Simulation summary

Compound & Space group & Functional & Result \\
\hline
Fe$_2$CoPd$_3$ & Cmmm & r2SCAN & ε″ (interband, 0.5 eV) 27; ε″ (interband, 0.75 eV) 25; ε″ (interband, 1 eV) 29; ε″ (interband, 1.25 eV) 32; ε″ (interband, 1.5 eV) 31; ε″ (interband, 2 eV) 24 \\
NbV$_2$Ru & Fm$\bar{3}$m & r2SCAN & shear elastic modulus 93.6 GPa; Young's modulus of elasticity 247 GPa; Poisson ratio 0.32; volumetric mass density 8.62 g/cm3; bulk modulus B 230 GPa; universal elastic anisotropy index 0.51 \\